## AlHf4S8 [F-43m]
r2SCAN meta-GGA results
K0: 74 GPa

## Im3̄m V (100)/I4/mmm Sr₂TiO₄ (001)
r2SCAN+rVV10 results
minimum distance across the interface d_min: 1.91 Å
interface dipole potential: 2.48 eV

## CaBi2O4 [C2/m]
r2SCAN+rVV10 results
shear modulus G: 32 GPa
Young's modulus of elasticity: 81 GPa

## Zn substituting for Al or Ga at the Al₀.₂₅Ga₀.₇₅As/GaAs(001) interface, 1.56×10¹⁴ per cm²
HSE06 hybrid DFT results
E(Ga site, bulk GaAs) − E(main interface site): -0.02 eV
energy relative to the main interface site (Ga site, third atomic layer of GaAs): 0.00 eV
energy difference ΔE for Ga-site substitution in the first GaAs atomic layer, measured from the main interface site: 0.02 eV
E(Al site, bulk Al₀.₂₅Ga₀.₇₅As) − E(main interface site): 0.04 eV